{"formula": "TiCl3", "sg": "C2/m", "xc": "r²SCAN+U+rVV10", "in-plane effective electron mass m*e,∥ [m₀]": 12, "n-type DOS effective mass [m₀]": 13, "effective conduction band density of states (300 K) [cm^-3]": 1.2e+21, "energy separation to the next conduction band of the same spin [eV]": 0.00, "effective hole mass [m₀]": 11, "in-plane hole effective mass [m₀]": 10}